Calculated properties

optB88-vdW run on rocksalt molybdenum mononitride finished: unit-cell volume = 83.12 Å³, number of atoms in the cell = 8
GGA-PBE run on Cd2Zn3S4Se (R3m, No. 160) finished: unit-cell volume (hexagonal axes, 30 atoms) = 695.1 Å³
r²SCAN+rVV10 run on Ni2ZrTe3 (P21/m) finished: volume of the unit cell (Z = 2) = 287.4 Å³
r²SCAN run on YSbO4 (P4/nbm, No. 125) finished: unit cell volume (12 atoms) = 149.3 Å³, volume per atom = 12.44 Å³
BEEF-vdW run on Ag2In2GeSe6 (Cc, No. 9) finished: conventional cell volume = 1259 Å³, number of formula units Z = 4
SevenNet-0 (machine-learned potential) run on BaPbO3 (barium metaplumbate) (R3m, No. 160) finished: unit cell volume (hexagonal axes, Z = 3) = 248.4 Å³, volume per atom = 16.56 Å³
r²SCAN run on Zr2VC2N (P-3m1) finished: cell volume = 67.99 Å³, number of atoms in the cell = 6
r²SCAN-L run on Al5As2Sb3 (R3m, No. 160) finished: conventional cell volume (hexagonal axes, 30 atoms) = 799.7 Å³, volume per atom = 26.66 Å³
GGA-PBE run on In3Ga2PAs4 (R3m, No. 160) finished: conventional cell volume (hexagonal axes, 30 atoms) = 799.7 Å³, volume per atom = 26.66 Å³
GGA-PBEsol run on Sc2ZrIn (Pmm2) finished: cell volume (Z = 1) = 89.09 Å³
AM05 run on Hf2TiAlC4 (Pmmm, No. 47) finished: unit cell volume = 89.22 Å³, number of formula units Z = 1
revPBE run on CsYZnSe3 (Cmcm) finished: cell volume (24 atoms) = 787.2 Å³